Zn12Mg4AcNaN12 (R3) | HSEsol | unit cell volume (hexagonal axes): 1042 Å³ | number of formula units Z: 3
WTaCN (P3m1) | r2SCAN | unit cell volume (4 atoms): 42.74 Å³